First-principles data

Task: estimate the GGA-PBEsol result for In5P2As2Sb (Cm).
Answer: unit cell volume 563.2 Å³ and number of formula units Z 2

Q: What does GGA-PBEsol give for InAl2Sb3 (No. 156)?
A: The unit-cell volume is 186.1 Å³ and the number of atoms in the cell is 6.

Q: What does r²SCAN give for digallium trisulfide (No. 21)?
A: The cell volume V is 426.2 Å³ and the number of formula units Z is 4.

Q: What does r²SCAN+rVV10 give for Hg3Cd2Te5 (No. 186)?
A: The unit cell volume is 694.4 Å³ and the number of formula units Z is 2.

Q: What does r²SCAN+rVV10 give for bismuth oxyselenide (No. 139)?
A: The unit cell volume is 183.4 Å³ and the number of atoms in the cell is 10.

Task: estimate the GAM result for In5Al3P5As3 (No. 156).
Answer: unit cell volume 406.9 Å³ and number of atoms in the cell 16

Q: What does HSE give for Cd3HgTe4 (P3m1)?
A: The unit cell volume is 283.0 Å³, the number of formula units Z is 1 and the volume per atom is 35.37 Å³.

Q: What does GGA-PBEsol give for chalcopyrite MgSnP2?
A: The conventional cell volume (16 atoms) is 397.3 Å³.

Q: What does r²SCAN+D3(BJ) give for wurtzite CdSe (P63mc)?
A: The cell volume is 113.2 Å³ and the number of atoms in the cell is 4.

Task: estimate the GFN1-xTB (tight binding) result for SnGe6C (No. 156).
Answer: unit cell volume 179.1 Å³ and number of formula units Z 1

Task: estimate the MACE-MPA-0 (machine-learned potential) result for lead zirconate titanate 50/50 (No. 25) (remark: doubtful: it relaxed to a cell whose proportions differ from the given one's by over 8%).
Answer: cell volume V 147.3 Å³ and number of atoms in the cell 10

Task: estimate the r²SCAN result for Mg3Ir2CuIn3 (No. 189).
Answer: volume of the unit cell 159.0 Å³ and number of formula units Z 1

Task: estimate the r²SCAN result for InCuSnS3 (Ama2).
Answer: unit-cell volume 501.5 Å³ and number of formula units Z 4

Q: What does MACE-MPA-0 (machine-learned potential) give for Ni3TeO6-type ScMn2SbO6 (remark: not the ground state)?
A: The cell volume (hexagonal axes) is 370.0 Å³ and the number of atoms in the cell is 30.

Q: What does GGA-PBEsol give for rock-salt GeSe (Fm-3m)?
A: The cell volume is 172.1 Å³ and the number of atoms in the cell is 8.

Task: estimate the DFT-LDA result for Mg3ZnO4 (No. 156).
Answer: cell volume V 93.70 Å³ and number of formula units Z 1

Task: estimate the DFT-LDA result for titanium(IV) oxide (No. 152).
Answer: cell volume V (Z = 3) 172.2 Å³

Q: What does r²SCAN+rVV10 give for C15 YIr2 (Fd-3m)?
A: The unit-cell volume is 424.3 Å³ and the number of formula units Z is 8.

Q: What does r²SCAN give for Pd2SnGe (Pmn21)?
A: The unit cell volume (8 atoms) is 142.1 Å³.

Task: estimate the GGA-PBEsol result for BaTlPb (No. 156).
Answer: unit cell volume (3 atoms) 106.7 Å³

Task: estimate the HSE result for KNa2Cu3P2 (No. 166).
Answer: cell volume V (hexagonal axes) 482.5 Å³, number of atoms in the cell 24 and volume per atom 20.10 Å³

Task: estimate the GGA-PBEsol result for InGaAlAs3 (No. 156).
Answer: volume of the unit cell (Z = 1) 147.0 Å³ and volume per atom 24.50 Å³

Q: What does r²SCAN+U give for CuNiF6 (No. 2)?
A: The volume of the unit cell is 85.92 Å³ and the number of atoms in the cell is 8.

Task: estimate the HSE06+D3 result for zinc(II) bromide (No. 164).
Answer: unit cell volume (Z = 1) 77.81 Å³ and volume per atom 25.94 Å³

Q: What does GGA-PBE give for ScInAl2Zn2O8 (No. 6)?
A: The cell volume (Z = 1) is 159.5 Å³.

Q: What does GGA-PBE give for BaFe2PAs (No. 107)?
A: The unit-cell volume is 192.0 Å³ and the number of atoms in the cell is 10.

Task: estimate the MS-PBEl result for HfTiAg (No. 129).
Answer: unit cell volume (6 atoms) 111.6 Å³ and volume per atom 18.60 Å³

Q: What does r²SCAN give for Ti2VFe4Al (No. 166)?
A: The unit cell volume (hexagonal axes, 24 atoms) is 288.5 Å³.

Task: estimate the GGA-PBEsol result for K2IrBr5 (P4/mmm).
Answer: conventional cell volume 257.7 Å³ and number of formula units Z 1

Q: What does GGA-PBEsol give for cubic perovskite calcium ferrate(IV)?
A: The unit-cell volume (Z = 1) is 51.70 Å³.

Task: estimate the r²SCAN+rVV10 result for KBiCl6 (No. 1).
Answer: unit cell volume (8 atoms) 231.3 Å³ and volume per atom 28.91 Å³

Task: estimate the GGA-PBEsol result for caesium magnesium bromide (No. 194).
Answer: volume of the conventional unit cell 319.3 Å³ and number of formula units Z 2